formula & symmetry & method & energy above hull (E$_{hull}$) [meV/atom] & E$_{coh}$ [eV atom⁻¹] & DOS at the Fermi level [per eV per atom] & bare Sommerfeld coefficient [mJ/(mol K²)] & crystal density [g/cm3] & formation energy with SOC [eV atom⁻¹] \\
\hline
trigonal Hf$_3$IrCu$_2$ & P$\bar{3}$m1 & DFT-r2SCAN & 29 & 6.14 & 0.72 & 10.14 & 13.94 & -0.484 \\